DFT results

[r²SCAN] CuWO3F2 (space group P21/m), (001) facet, terminated by a half-occupied layer of Cu, with 2 F beneath: local magnetic moment of the topmost Cu atoms = 0.70 μB
[r²SCAN+rVV10 with HSE06 band edges] Cd3SeS2 (space group Fdd2), Li on Cd's site, site 16b at 0.01 0.42 0.51, in the growth that favours it most (remark: further charges may be stable): energy of defect formation with the Fermi level at the gap centre = 0.46 eV
[r²SCAN + SOC] La3NS3 (space group Pnma): intrinsic S_aa(900 K) = -718 μV/K, Seebeck coefficient S_b of the undoped material at 900 K = -702 μV/K, thermopower S (undoped, c direction, 900 K) = -878 μV/K
[HSE06 + SOC] La2Al4O9 (space group Pbam), holes (remark: The holes are so heavy that they may hop rather than move in bands, which the calculation assumes): thermoelectric power at 900 K and a carrier density of 1e+18 cm⁻³ = 848 μV/K, thermoelectric power at 900 K and a carrier density of 1e+19 cm⁻³ = 649 μV/K, thermoelectric power at 900 K and a carrier density of 1e+20 cm⁻³ = 451 μV/K, thermoelectric power at 900 K and a carrier density of 1e+21 cm⁻³ = 252 μV/K
[MACE-MPA-0+D3(BJ) (machine-learned potential)] CsCdSb (space group P63/mmc): softest optical mode frequency at q = 0 (negative if unstable) = 28.68 1/cm
[r²SCAN+U] BaYFe4O7 (space group P21): K/μ = 3.09, longitudinal wave velocity = 5.70 km s⁻¹, shear wave velocity = 2.71 km s⁻¹, mean sound velocity v_m = 3.05 km s⁻¹, Θ_D = 378 K, minimum lattice contribution to the thermal conductivity = 1.1 W/m·K
[r²SCAN] NaAuC2 (space group P4/mmm): electron effective mass in the ab plane = 0.37 m_0, electron effective mass along c = 0.18 m_0
[r²SCAN] Li4SrN2 (space group I41/amd), at 600 K: cutoff frequency for 50% of the phonon heat transport = 147 1/cm, cutoff frequency for 90% of the phonon heat transport = 430 1/cm
[r²SCAN] RbAgBr3 (space group I4/m), neutral Ag-site vacancy (VAg) (site 2 of 2), 30-atom supercell: mean density of states in a window of roughly ±0.4 eV centred on E_F = 0.352 states/eV per atom
[MACE-MPA-0 (machine-learned potential)] Ca2IrInO6 (space group C2/m): heat of formation = -1.99 eV atom⁻¹
[r²SCAN] Li23Zr12N23 (space group P1): heat of formation = -1.28 eV atom⁻¹
[r²SCAN shifted to the HSE06 gap] Li4PdCrO6 (space group C2): theoretical E_onset − E_g = 0.05 eV, direct-transition absorption onset at α = 10 × 10⁴ cm⁻¹ = 2.59 eV, direct-transition absorption coefficient α(589 nm) = 0.00 per μm, ideal solar conversion efficiency of a 0.5 micron thick PV cell without phonon-assisted absorption = 11.3 %